compound, symmetry, system, functional, remark, result
ordered ZnSiP₁.₅Sb₀.₅, C2, using the Zn₂Si₂As₃Sb cell parameters, SevenNet-0 (machine-learned potential), -, bulk modulus K 43 GPa
amorphous Y₁₅.₅Zn₁₄.₇Si₁₀.₆O₅₉.₂, -, -, r²SCAN+rVV10, a learned potential made the glass, mass density (ρ) 4.56 g/cm³
Na₂Sr₂Si₅O₁₃, P-1, -, r2SCAN meta-GGA, -, magnetic moment 0.00 μB per atom
Ca₄Cl₅F₃, Pm, -, EV93, -, electron effective mass m* 1.26 m₀
CsAgPuCl₅, C2/c, -, r²SCAN+rVV10, -, E_form -1.97 eV atom⁻¹
trigonal SrMg₂Bi₂(0001) grown on hexagonal MoSe₂(0001), -, -, r²SCAN+rVV10, -, work of interfacial separation 0.394 J m-2; shortest interatomic distance across the interface 2.90 Å
CuMgBeInTe₄, I-4, -, r²SCAN+rVV10, -, E_form -0.51 eV atom⁻¹
MnFeAlS4, P4122, -, r2SCAN meta-GGA, -, second-order elastic constant C11 137 GPa; second-order elastic constant C12 40.5 GPa; second-order elastic constant C13 65.8 GPa; second-order elastic constant C33 112 GPa; second-order elastic constant C44 47.9 GPa; second-order elastic constant C66 22.9 GPa
Ca2Rh4ZnSb3, P-4m2, -, r2SCAN meta-GGA, -, Sb 5p orbital occupancy per atom 3.6; EF-referenced center of mass of the occupied Sb 5p partial DOS -3.89 eV
Hg₂Zn₂OF₆, Fd-3m, -, r2SCAN meta-GGA, without LO-TO splitting, highest optical phonon frequency at Γ 501 cm⁻¹
Zr₂MoPt, P4/mmm, -, r2SCAN meta-GGA, "metallic, and in good metals electrons carry most of the heat", K/μ 3.31; longitudinal acoustic velocity 4.73 km/s; sound velocity vT (shear mode) 2.20 km/s; average sound velocity 2.47 km/s; Debye temp. 279 K; minimum phonon thermal conductivity 0.73 W/mK
BaSr2CoF8, P2/m, -, r²SCAN+U, -, magnitude of e²qQ/h at the Sr site 22.2 MHz; highest nuclear quadrupole resonance frequency of strontium 3.70 MHz; electric field gradient Vzz at Co 6.35 ×10²¹ V/m²; cobalt electric field gradient (EFG) asymmetry parameter 0.06; magnitude of e²qQ/h at the Co site 64.5 MHz; highest nuclear quadrupole resonance frequency of cobalt 13.8 MHz
Sc₂AuSi₂, C2/m, -, r2SCAN meta-GGA, -, second-order elastic constant C46 9.7 GPa
Hf₂PbC MAX phase, -, -, r2SCAN meta-GGA, -, E_form -0.72 eV atom⁻¹
C₁₉H₁₅NO₂S, P-1, -, r²SCAN+rVV10, -, magnitude of e²qQ/h at the S site 9.55 MHz; highest nuclear quadrupole resonance frequency of sulfur 4.79 MHz
Cu₈Al, I4/mmm, -, r2SCAN meta-GGA, -, bulk modulus K 158 GPa